DFT results

| Compound | Symmetry | Method | Remark | Result |
|---|---|---|---|---|
| CdTi4 | Fmmm, #69 | PBEsol | doubtful: it relaxed to a cell whose proportions differ from the given one's by over 8% | DOS near E_F (about ±0.4 eV) 1.131 states/eV per atom; frequency of the highest optical mode at Γ in the computed cell 275.1 cm^-1 |
| SbO5P | C2/c, #15 | r2SCAN shifted to the HSE06 gap | - | n(0) 1.71; optical dielectric constant 2.94; refractive index at 589 nm 1.73; long-wavelength birefringence 0.031; 589 nm birefringence 0.032; Abbe number 53 |